Calculated properties

r2SCAN predicts that tetragonal Pt<sub>5</sub>GeSb (No. 123) has an average imaginary part of the interband relative permittivity (800–2500 nm) of 29. r2SCAN gives tetragonal CuAu<sub>12</sub>Zn<sub>3</sub> (No. 123) an average imaginary part of the interband relative permittivity (800–2500 nm) of 31. r2SCAN predicts that tetragonal VCoAl<sub>5</sub> (No. 123) has an average imaginary part of the interband relative permittivity (800–2500 nm) of 30. r2SCAN predicts that orthorhombic CaMgGa<sub>4</sub> (No. 71) has an average imaginary part of the interband relative permittivity (800–2500 nm) of 23.